Computed values

We ran PET-OMat-S (machine-learned potential) on Hf2GaSi2 (Immm) and found that its conventional cell volume (10 atoms) is 171.7 Å³ and its volume per atom is 17.17 Å³. When HfSi2O6 (C222) is calculated with r2SCAN, the unit-cell volume (Z = 2) is 303.1 Å³. We ran PBEsol on Ti3InB (Pm-3m) and found that its volume of the conventional unit cell (Z = 1) is 78.70 Å³. When Li2TcO3 (C2/c) is calculated with r2SCAN, the unit-cell volume is 425.8 Å³ and the number of formula units Z is 8.